Crystal & Space group & Theory & Result \\
\hline
Sr2YAg5S6 & C2/m & r2SCAN & shear modulus 21 GPa; Young's modulus 56 GPa \\
TiVAu & P4/nmm & r2SCAN & shear modulus 52.2 GPa; Young's modulus 138 GPa; Poisson ratio 0.33; density 10.1 g/cm³; hydrostatic bulk modulus 129 GPa; universal anisotropy index 0.78 \\
HfZnGe2 & P4/nmm & r2SCAN & shear modulus 69.2 GPa; Young's modulus 173 GPa; Poisson ratio 0.25; density 9.56 g/cm³; hydrostatic bulk modulus 113 GPa; universal anisotropy index 0.31 \\
orthorhombic Fe₇Co & Immm & r2SCAN & shear modulus 75.0 GPa; Young's modulus 198 GPa; Poisson ratio 0.32; density 8.05 g/cm³; hydrostatic bulk modulus 181 GPa; universal anisotropy index 0.99 \\
hexagonal GdIr₃B₂ & P6/mmm & r2SCAN & shear modulus 143 GPa; Young's modulus 363 GPa; Poisson ratio 0.27; density 15.6 g/cm³; hydrostatic bulk modulus 263 GPa; universal anisotropy index 0.06 \\
cubic ZrNi₂Zn & Fm3̄m & r2SCAN & shear modulus 44.1 GPa; Young's modulus 121 GPa; Poisson ratio 0.37; density 8.22 g/cm³; hydrostatic bulk modulus 160 GPa; universal anisotropy index 0.56 \\
WC-type CrC & P-6m2 & r2SCAN & shear modulus 256 GPa; Young's modulus 622 GPa; Poisson ratio 0.21; density 6.49 g/cm³; hydrostatic bulk modulus 358 GPa; universal anisotropy index 0.16 \\
Y4S3 & C2/m & r2SCAN & shear modulus 44.5 GPa; Young's modulus 113 GPa; Poisson ratio 0.27; density 4.59 g/cm³; hydrostatic bulk modulus 81.7 GPa; universal anisotropy index 0.34 \\